Simulation summary

Within r2SCAN+rVV10, an orthorhombic CuSe$_2$(010)/cubic InP(110) stack is found to have a shortest distance across the interface of 2.25 Å and an interface dipole potential step ΔV of 0.352 eV.